Computed values

Ag2 Br4 Pb1 [I4/mmm, No. 139], compare: mixture; RPBE; bandgap computed using the RPBE functional 1.45 eV
Ni1 P1 W1 [P-62m, No. 189], compare: mixture; RPBE; bandgap computed using the RPBE functional 0.00 eV
Cs3 O18 Sb5 Zn4 [P321, No. 150], compare: mixture; RPBE; bandgap computed using the RPBE functional 1.80 eV